Simulation summary

Calculations on Co5TiMg2B2 (P4/mbm) with r²SCAN yield a real permittivity ε′ at 633 nm of 6.3 and an Im(ε) at 633 nm of 22. With r²SCAN, we obtain for Ga3Mn5 (P4/mmm) a mean atomic volume of 14.0 Å³/atom. Calculations on GaCdAg2Se4 (Pmn21) with r2SCAN+rVV10 yield an elongation ratio of the Wulff shape of 1.14, a particle flatness (Wulff model) of 1.46, a surface area fraction of the dominant form on the equilibrium crystal shape of 30 %, an average surface energy γ_avg of the Wulff particle of 0.382 J m-2, a formation energy of a 5-nanometer particle of -0.319 eV atom⁻¹ and a sphericity Ψ of the equilibrium particle shape of 0.90. With r²SCAN, we obtain for NbZr5N6 (P-6m2) a mean atomic volume of 11.8 Å³/atom. With SG4, we obtain for CdBe3Se2Te2 (Fmm2) an orientationally averaged effective hole mass (harmonic average) of 0.272 m_e, a Voigt–Reuss–Hill shear modulus of 31.97 GPa, a Hill-averaged Young's modulus of 81.87 GPa, a highest Γ-point phonon frequency of the simulation cell of 523.9 1/cm, an energy relative to the composition-weighted average of Be2SeTe and Cd2SeTe in their P-4m2 forms of 39.96 meV per atom and a VRH Poisson's ratio of 0.280. Calculations on C8H24N7Ta (C2/m) with r2SCAN+rVV10 yield an energy above the convex hull of 200 meV per atom, a cohesive energy of the solid of 4.14 eV atom⁻¹, a volumetric mass density of 1.98 g/cm3 and a formation energy per atom including spin-orbit coupling of -0.146 eV atom⁻¹. With HSE06+D3(BJ), we obtain for Sn2ZrS5Se (P3m1) a lowest zone-center optical phonon frequency (negative if imaginary) of 26.67 1/cm. Calculations on In2TiHf3C2 (P3m1) with r²SCAN yield a total magnetic moment per atom of 0.00 μB/atom. With r2SCAN with HSE06 band edges, we obtain for Mg_Tm in Tm3B5O12 (Pmna) (site 8i at 0.14 -0.0 0.31) (remark: further charges may be stable) a PL FWHM (300 K, electron capture, initial charge 0) of 0.86 eV. With r2SCAN+rVV10 shifted to the HSE06 gap, we obtain for Rb2Ge3Br8 (C2/m) a n(589 nm) at 8° from the a axis of 2.12, a real part of the refractive index for E ∥ b at 589 nm of 2.17 and a RI at 589 nm (close to the ab-plane normal) of 2.19. Calculations on amorphous Nb61Ti39 oxide with r2SCAN+rVV10 (remark: a learned potential made the glass) yield a Cahill minimum lattice thermal conductivity at 300 K of 0.94 W/m·K, a Cahill-Pohl lower limit to the thermal conductivity at high T of 1.1 W/m·K, a vL of 5.04 km/s and a transverse acoustic velocity of 2.76 km/s. With HSE06 with spin–orbit coupling, we obtain for Ag2Ga2Te3S (C2) an electrical conductivity per relaxation time σ/τ of the undoped material at 900 K of 0.0010 ×10¹⁸ per Ω m s. With r2SCAN+rVV10, we obtain for IrAsS4 (C2/m) (at 300 K) a lattice component of thermal conductivity (κl) of 24 W/m·K, an isotopically pure κph of 24 W/m·K, a lattice thermal conductivity at a crystallite size of 100 nm of 13 W/m·K, a lattice thermal diffusivity αL of 13 mm²/s, a constant-volume volumetric heat capacity ρc_v of 1.89 MJ/(m³ K) and a specific-heat-weighted anharmonic phonon linewidth in percent of frequency of 0.64. Calculations on Pu2TeF4 (R-3m) with r2SCAN+U yield a highest spin moment in any atom-centred sphere of 4.47 Bohr magnetons. Calculations on Vac_O in AlZn2O2N (Cmc21) with DD-RSH-CAM (remark: further charges may be stable) yield a double donor level (2+/+) above Ev of 2.31 eV, a double donor level (2+/+) below Ec of 2.10 eV, a donor level (+/0) above Ev of 2.41 eV and a donor level (+/0) below Ec of 2.00 eV. Calculations on Cu4Ni5Co (P4/mmm) with LDA yield an electronic density of states near the Fermi level (within about 0.2 eV) of 1.092 states/eV per atom and a highest spin moment of any atom of 1.624 Bohr magnetons. Calculations on InMgRbBr4 (P21/m) with r2SCAN+rVV10 yield an absolute value of the nuclear quadrupole coupling constant of magnesium of 1.07 MHz, a position of the highest-frequency peak in the magnesium NQR spectrum of 0.316 MHz, a zz component of the In electric-field-gradient tensor in its principal axis system of 3.53 ×10²¹ V/m², a ηQ(In) of 0.94, an absolute value of the nuclear quadrupole coupling constant of indium of 66.0 MHz and a position of the highest-frequency peak in the indium NQR spectrum of 10.2 MHz. With r²SCAN, we obtain for the (0001) face of PtMgNd (P-62m) (top layer Nd3Pt, then Mg3Pt2 and, on the other side, top layer Mg3Pt2, then Nd3Pt) a γ_avg of 1.13 J m-2 and a mean tensile surface stress averaged over in-plane directions of 1.0 N/m. Calculations on ZrMo2N (Cmmm) with rMS-RPBEl yield an electronic density of states near the Fermi level (within about 0.2 eV) of 0.820 states/eV per atom and an average vF of 3.339 10⁵ m/s. Calculations on BiLa3O3 (C2/m) with r²SCAN yield a bulk modulus B0 of 83 GPa. Calculations on Cs2NaMnC6N6 (P21/c) with r²SCAN yield a cesium phonon band centre of 44 1/cm, a sodium phonon band centre of 180 1/cm, a manganese phonon band centre of 306 1/cm, a carbon phonon band centre of 676 1/cm and a nitrogen phonon band centre of 491 1/cm. Calculations on LiH3NI (P21) with DD-RSH-CAM yield a calculated minimum direct energy gap of 6.714 eV. Calculations on Hg2SBrCl (C2/m) with HSE yield a calculated band gap Eg of 2.56 eV. With r²SCAN, we obtain for BaZnSbF (P4/nmm) a Ba 5d PDOS at EF (states/eV/Ba atom) of 0.021, a Zn 3d PDOS at EF (states/eV/Zn atom) of 0.006, a Sb 5s PDOS at EF (states/eV/Sb atom) of 0.00, a Sb 5p PDOS at EF (states/eV/Sb atom) of 0.19 and a F 2p PDOS at EF (states/eV/F atom) of 0.002. With r²SCAN, we obtain for CaTa4O11 (P6322) a shear modulus of 57 GPa and a Young's modulus of 155 GPa. Calculations on brownmillerite In2Sr2O5 with r²SCAN (remark: without LO-TO splitting) yield a highest optical phonon frequency at Γ of 688 1/cm. Calculations on the (1 1 0) face of PtTa (P4/mmm) (5.9 Å film) with r2SCAN+SOC yield a specific surface energy of 2.69 J m-2. With r2SCAN+U, we obtain for double perovskite TiMnLa2O6 (at 300 K) a lattice component of thermal conductivity (κl) of 3.4 W/m·K, an isotopically pure κph of 3.4 W/m·K, a lattice thermal conductivity at a crystallite size of 100 nm of 2.4 W/m·K, a lattice thermal diffusivity αL of 1.3 mm²/s, a constant-volume volumetric heat capacity ρc_v of 2.66 MJ/(m³ K) and a specific-heat-weighted anharmonic phonon linewidth in percent of frequency of 3.6. Calculations on Co4Ge3Sb6Se3 (R-3) with r²SCAN yield a mean atomic volume of 20.8 Å³/atom. Calculations on Y2SrF8 (P4/mmm) with r²SCAN yield a formation energy per atom of -4.34 eV atom⁻¹. With r²SCAN, we obtain for Al2InBiS6 (C2/c) a highest polar LO phonon frequency of 497 1/cm. With r²SCAN, we obtain for GeTe2F12 (Pnnm) a calculated hydrostatic deformation potential of the gap (dE_g/dlnV) of 1.79 eV and a calculated direct band gap deformation potential ∂Eg,dir/∂ln V of 1.52 eV.